Computed values

Calculations on Li6Mo2I9Br3 [P-62m] with r2SCAN+D4 yield a total magnetic moment of 0.00 μB per formula unit. Calculations on zirconium vanadium silicide (Zr2VSi) [No. 86] with r2SCAN yield a total magnetic moment of 0.00 μB per formula unit. With HSE06, we obtain for RbSnClF2 [No. 36] a total magnetic moment of 0.00 μB per formula unit. With r2SCAN+rVV10, we obtain for manganese nickel beryllium phosphide (MnNiBe2P) [No. 129] a total magnetic moment of 0.00 μB per formula unit. With r2SCAN, we obtain for Zr5IrCu4 [P4/mmm] a total magnetic moment of 0.00 μB per formula unit. Calculations on Th7In9 [I4/mmm] with PBE yield a total magnetic moment of 0.00 μB per formula unit. Calculations on Hf2TaC3 [P63/mmc] with r2SCAN yield a total magnetic moment of 0.00 μB per formula unit. With PBEsol, we obtain for ThIn [I4/mmm] a total magnetic moment of 0.00 μB per formula unit. With r2SCAN+rVV10, we obtain for Rb2HgGeTe4 [No. 121] a total magnetic moment of 0.00 μB per formula unit. With r2SCAN, we obtain for Sr2As2O3Se2 [No. 43] a total magnetic moment of 0.00 μB per formula unit. With r2SCAN+rVV10, we obtain for palladium telluride (Pd5Te3) [No. 20] a total magnetic moment of 0.00 μB per formula unit. With PBE, we obtain for the Sm-Cd compound SmCd2 [No. 227] (remark: 4f moments left out) a total magnetic moment of 0.00 μB per formula unit. Calculations on sodium calcium phosphide (NaCaP) [No. 216] with r2SCAN yield a total magnetic moment of 0.00 μB per formula unit. Calculations on magnesium tantalum oxide (MgTaO) [No. 166] with r2SCAN yield a total magnetic moment of 0.00 μB per formula unit. Calculations on Mo6Ir [R-3] with r2SCAN yield a total magnetic moment of 0.00 μB per formula unit. With MS2, we obtain for the Na-Lu-Pt compound NaLu6Pt7 [No. 148] a total magnetic moment of 0.00 μB per formula unit. With r2SCAN, we obtain for the La-Y-Co compound LaY3Co [No. 221] a total magnetic moment of 0.00 μB per formula unit. With r2SCAN, we obtain for lithium chromium selenide (LiCrSe2) [No. 160] (remark: another spin order may be lower) a total magnetic moment of 3.0 μB per formula unit. With r2SCAN, we obtain for the Sc-Os-Tl-Ga compound Sc4Os2TlGa [No. 139] a total magnetic moment of 0.00 μB per formula unit. With r2SCAN, we obtain for the Ti-W-Co compound Ti3WCo2 [No. 123] a total magnetic moment of 1.3 μB per formula unit. Calculations on Rb2LiGdCl6 [Fm-3m] with r2SCAN+rVV10 yield a total magnetic moment of 7.0 μB per formula unit. Calculations on bismuth ruthenium aluminum oxide (Bi2RuAlO6) [No. 166] with PBEsol+U (remark: another spin order may be lower) yield a total magnetic moment of 1.01 μB per formula unit. With r2SCAN, we obtain for iron tantalum nitride (FeTa3N6) [No. 38] a total magnetic moment of 0.00 μB per formula unit. With r2SCAN, we obtain for barium iron tungsten nitride (Ba3FeWN5) [No. 58] a total magnetic moment of 0.00 μB per formula unit.